First-principles data

## Sc3AgO (space group Pm-3m)
r2SCAN results
volume of the unit cell (5 atoms): 84.50 Å³

## Mn3F8 (space group C2/m)
r²SCAN+rVV10 results
volume of the conventional unit cell (Z = 2): 280.9 Å³

## AlSc2YN4 (space group I4/mmm)
PBEsol results
conventional cell volume: 182.8 Å³
number of atoms in the cell: 16
volume per atom: 11.42 Å³

## PbSO3 (lead(II) sulfite) (space group P21/m)
PBE results
volume of the unit cell: 155.0 Å³
number of formula units Z: 2
volume per atom: 15.50 Å³

## CsRuIrAs2 (space group I-4m2)
r2SCAN results
unit cell volume (Z = 2): 243.5 Å³
volume per atom: 24.35 Å³

## Sn6Co6Mg (space group P6/mmm)
PBEsol results
unit-cell volume: 202.3 Å³
number of atoms in the cell: 13
volume per atom: 15.56 Å³

## GaNb4S8 (space group F-43m)
HSE06+D3 results
unit cell volume (Z = 4): 949.0 Å³
volume per atom: 18.25 Å³

## β-nickel(II) oxalate
r²SCAN+U results
unit-cell volume (14 atoms): 137.6 Å³
volume per atom: 9.830 Å³